First-principles data

compound	space group	theory	result
calcium nickel platinum germanide (Ca2NiPt3Ge4)	P-4m2	r2SCAN meta-GGA	average Ca Bader charge 1.45 e; average Ni Bader charge -0.15 e; average Pt Bader charge -1.23 e; average Ge Bader charge 0.24 e
hafnium vanadium platinum sulfide (HfVPtS6)	Cm	rVV10	shear modulus (VRH average) 23.79 GPa; Young's modulus (Voigt–Reuss–Hill average) 60.01 GPa; highest spin magnetic moment among all atomic sites 1.033 μB; Poisson's ratio (Voigt–Reuss–Hill average) 0.261